Calculated properties

With r2SCAN meta-GGA, we obtain for Hf6MnRu5 (Immm, orthorhombic) a unit cell volume (24 atoms) of 399.1 Å³.
With r2SCAN meta-GGA, we obtain for B1 indium nitride a unit cell volume (Z = 4) of 101.3 Å³.
Calculations on Al2CaNiZn (I4mm, tetragonal) with DFT (PBEsol) yield a unit cell volume (10 atoms) of 176.2 Å³.
Calculations on GeMgV (I4/mmm, tetragonal) with r2SCAN meta-GGA yield a unit cell volume of 202.8 Å³ and a number of formula units Z of 4.
With MACE-MPA-0 (machine-learned potential), we obtain for ClO2SbSr (Cmcm, orthorhombic) a unit cell volume of 391.3 Å³ and a number of formula units Z of 4.
With r2SCAN meta-GGA, we obtain for BaCrMoTe4 (P-1) a unit cell volume (42 atoms) of 1443 Å³.
Calculations on Cd3ZnTe4 (P-43m) with DFT-LDA yield a unit cell volume of 248.8 Å³ and a number of formula units Z of 1.
Calculations on IrPd7 (Fm-3m, cubic) with optB86b-vdW yield a unit cell volume (32 atoms) of 472.4 Å³ and a volume per atom of 14.76 Å³.